With DFT-r2SCAN, we obtain for the (110) surface plane of chalcopyrite In0.5Ga0.5Sb (13.4 Å thick film) a surface formation energy of 0.50 J/m².
With vdW-DF-cx, we obtain for In4NAs3 [Pmm2, no. 25] a volume of 25.2 Å^3/atom.